Calculated properties

According to DFT (PBEsol), Ag₃AsSe₃ in R3c, No. 161 has an effective mass of electrons of 0.38 m_e.

At the RPBE+SOC level, ordered Mg₀.₅Hg₀.₅S in P4̄m2, No. 115 (-2% uniaxial deformation along [001]) shows an effective mass of electrons of 0.18 m_e.

At the WC level, titanium orthosilicate in F4̄3m, No. 216 shows an effective mass of electrons of 3.66 m_e.

According to DFT-LDA, BeZnS2 in P3m1 (-1% uniaxial strain along [0001]) has an effective mass of electrons of 0.45 m_e.

According to DFT (PBEsol), zinc-blende cadmium telluride ((001) in-plane biaxial strain of +3.6%) has an effective mass of electrons of 0.05 m_e. Experimentally, unstrained CdTe (zincblende, F-43m) has an electron mass of 0.11 m_e (300 K).

At the DFT (PBE) level, ScInAlN₃ in P3m1, No. 156 shows an effective mass of electrons of 0.53 m_e.

According to DFT (PBE), K₂PdC₂ in P3̄m1, No. 164 (+1% uniaxial deformation along [0001]) has an effective mass of electrons of 0.38 m_e.

At the PBEsol+D3(BJ) level, CaMg₂As₂ in P3̄m1, No. 164 shows an effective mass of electrons of 0.36 m_e.

At the DFT (PBE) level, CaAl2Si2-type BaMg₂As₂ in P3̄m1, No. 164 shows an effective mass of electrons of 0.37 m_e.

According to PBE+D3(BJ), wurtzite zinc oxide ((0001) in-plane biaxial strain of +3.6%) has an effective mass of electrons of 0.16 m_e. Experiment gives unstrained ZnO (P63mc) an electron mass of 0.27 m_e (mean value).

According to TASK, CsAu in Pm-3m (+1.2% biaxial strain in the (110) plane) (remark: doubtful) has an effective mass of electrons of 0.28 m_e.

At the r2SCAN meta-GGA level, Al2BP3 in I-4m2 (-0.5% uniaxial strain along [100]) shows an effective mass of electrons of 0.34 m_e.

At the DFT (PBEsol) level, boron subphosphide in R3̄m, No. 166 ((0001) in-plane biaxial strain of +2.4%) shows an effective mass of electrons of 0.37 m_e.

At the DFT-LDA level, K2PdBr4 in P4/mmm (+2% uniaxial strain along [001]) shows an effective mass of electrons of 0.63 m_e.

According to DFT-LDA, ScAlN2 in R3m (-1.6% uniaxial strain along [1-100]) (remark: doubtful: the k-points may have missed a band edge, or a crossing of bands) has an effective mass of electrons of 1.51 m_e.

At the GLLB-SC level, B1 strontium telluride ((001) in-plane biaxial strain of -0.8%) (remark: doubtful) shows an effective mass of electrons of 0.36 m_e.